Computed values

Formula & Symmetry & Method & Result \\
\hline
CsCrP2O2Se4S & C2 & r2SCAN+rVV10 & ⟨V$_{Bader}$⟩(Cs) 38.0 Å³; ⟨V$_{Bader}$⟩(Cr) 14.3 Å³; ⟨V$_{Bader}$⟩(P) 12.4 Å³; ⟨V$_{Bader}$⟩(O) 16.1 Å³; ⟨V$_{Bader}$⟩(Se) 31.9 Å³; ⟨V$_{Bader}$⟩(S) 27.2 Å³ \\
Ga1 Pd1 Sc4 Zn2 & R$\bar{3}$m, #166 & r2SCAN & ⟨V$_{Bader}$⟩(Sc) 11.8 Å³; ⟨V$_{Bader}$⟩(Pd) 27.9 Å³; ⟨V$_{Bader}$⟩(Zn) 22.5 Å³; ⟨V$_{Bader}$⟩(Ga) 26.5 Å³ \\
Nd2TeS2 & P-3m1 & r2SCAN+rVV10 & ⟨V$_{Bader}$⟩(Nd) 20.1 Å³; ⟨V$_{Bader}$⟩(Te) 44.3 Å³; ⟨V$_{Bader}$⟩(S) 29.6 Å³ \\
Ba3 O8 Ta2 & R$\bar{3}$m, #166 & r2SCAN & ⟨V$_{Bader}$⟩(Ba) 23.9 Å³; ⟨V$_{Bader}$⟩(Ta) 11.6 Å³; ⟨V$_{Bader}$⟩(O) 16.6 Å³ \\
Rb3AcBi2S6 & C2/m & r2SCAN+rVV10 & ⟨V$_{Bader}$⟩(Rb) 28.1 Å³; ⟨V$_{Bader}$⟩(Bi) 22.7 Å³; ⟨V$_{Bader}$⟩(Ac) 25.0 Å³; ⟨V$_{Bader}$⟩(S) 33.6 Å³ \\
Au2 Pu1 Si2 & I4/mmm, #139 & r2SCAN & ⟨V$_{Bader}$⟩(Pu) 20.9 Å³; ⟨V$_{Bader}$⟩(Au) 21.1 Å³; ⟨V$_{Bader}$⟩(Si) 15.2 Å³ \\
Cs2KUSe4 & P2/m & r2SCAN+rVV10 & ⟨V$_{Bader}$⟩(Cs) 40.1 Å³; ⟨V$_{Bader}$⟩(K) 20.9 Å³; ⟨V$_{Bader}$⟩(U) 20.6 Å³; ⟨V$_{Bader}$⟩(Se) 40.0 Å³ \\
Fe2 Ga1 Mn1 & I4/mmm, #139 & r2SCAN & ⟨V$_{Bader}$⟩(Fe) 12.6 Å³; ⟨V$_{Bader}$⟩(Mn) 11.7 Å³; ⟨V$_{Bader}$⟩(Ga) 14.1 Å³ \\
Ga3 Pd2 Zr2 & C2/m, #12 & r2SCAN & ⟨V$_{Bader}$⟩(Zr) 15.1 Å³; ⟨V$_{Bader}$⟩(Pd) 19.6 Å³; ⟨V$_{Bader}$⟩(Ga) 16.5 Å³ \\
MgHPO$_{3}$·6H$_{2}$O & R3, #146 & r2SCAN+rVV10 & ⟨V$_{Bader}$⟩(Mg) 4.7 Å³; ⟨V$_{Bader}$⟩(H) 2.3 Å³; ⟨V$_{Bader}$⟩(P) 3.9 Å³; ⟨V$_{Bader}$⟩(O) 17.8 Å³ \\
Ca6 O1 Si2 & Fm$\bar{3}$m, #225 & r2SCAN & ⟨V$_{Bader}$⟩(Ca) 15.5 Å³; ⟨V$_{Bader}$⟩(Si) 49.2 Å³; ⟨V$_{Bader}$⟩(O) 15.1 Å³ \\
I1 P7 Sr2 & P2$_{1}$3, #198 & r2SCAN+rVV10 & ⟨V$_{Bader}$⟩(Sr) 19.4 Å³; ⟨V$_{Bader}$⟩(P) 23.4 Å³; ⟨V$_{Bader}$⟩(I) 43.5 Å³ \\
Mg2 Ru1 Si2 & C2/m, #12 & r2SCAN & ⟨V$_{Bader}$⟩(Mg) 6.4 Å³; ⟨V$_{Bader}$⟩(Ru) 24.7 Å³; ⟨V$_{Bader}$⟩(Si) 23.3 Å³ \\
B1 Ir6 Zr2 & Fm$\bar{3}$m, #225 & r2SCAN & ⟨V$_{Bader}$⟩(Zr) 11.4 Å³; ⟨V$_{Bader}$⟩(Ir) 17.2 Å³; ⟨V$_{Bader}$⟩(B) 5.1 Å³ \\
Cr1 Mg2 O6 Ta1 & P2$_{1}$/m, #11 & r2SCAN+U & ⟨V$_{Bader}$⟩(Mg) 4.9 Å³; ⟨V$_{Bader}$⟩(Cr) 7.7 Å³; ⟨V$_{Bader}$⟩(Ta) 8.8 Å³; ⟨V$_{Bader}$⟩(O) 12.6 Å³ \\
Ge1 Sb1 Zr2 & R$\bar{3}$m, #166 & r2SCAN & ⟨V$_{Bader}$⟩(Zr) 15.6 Å³; ⟨V$_{Bader}$⟩(Ge) 26.9 Å³; ⟨V$_{Bader}$⟩(Sb) 32.6 Å³ \\